When Ni in dilute solid solution in rock-salt ZrN is calculated with DFT-r2SCAN (remark: it replaces N), the solution energy at the solubility limit is 1.63 eV and the volume change is 10.1 Å³ per solute atom.

We ran r²SCAN+rVV10 on HfSeS on HfS2 and found that its areal binding energy is 13.67 meV Å⁻², its interlayer distance d is 3.323 Å and its interface dipole energy is -0.006 eV.

We ran r²SCAN+rVV10 on BiMnSe3 (P21/m) and found that its dNN(Mn–Se) is 2.52 Å and its dNN(Bi–Se) is 2.82 Å.

We ran DFT-r2SCAN on Rb4Ta3NbO12 (No. 229) (cell parameters taken from K4Ta3NbO12) and found that its lowest ω_opt(Γ) (< 0 if imaginary) is -104.3 cm-1, its average high-frequency dielectric constant is 5.304, its isotropically averaged refractive index n(λ → ∞) is 2.303 and its birefringence (ne − no) is 0.000.

We ran HSE06, as a correction to r²SCAN+rVV10 on the (001) AsP3S6 surface (No. 11) (remark: about 0.5 eV less on a face of like energy) and found that its surface HSE06 ionization potential is 6.19 eV and its surface HSE06 electron affinity is 3.15 eV.

We ran r²SCAN+rVV10 on HgGa4Sb4Te (No. 160) and found that its first moment of the normalized phonon density of states is 134 cm-1, its θD (from mean phonon frequency) is 257 K, its width of the largest phonon bandgap is 19 cm-1, its zero-point energy (ZPE) is 24.9 meV/atom and its constant-volume specific heat capacity at 298 K is 0.218 J/g·K.

We ran DFT-r2SCAN on Ag5Ga4 (No. 71) and found that its bandwidth of hyperbolic dispersion is 0.00 eV and its ⟨ε2^inter⟩ (800–2500 nm) is 65.

When CuNb2Te4 (No. 11) is calculated with r²SCAN+rVV10, the ρ is 7.40 g cm⁻³, the energy above the convex hull of competing phases is 16 meV/atom, the cohesive energy Ec is 4.41 eV/atom and the electronic density of states at the Fermi level N(EF) is 0.42 per eV per atom.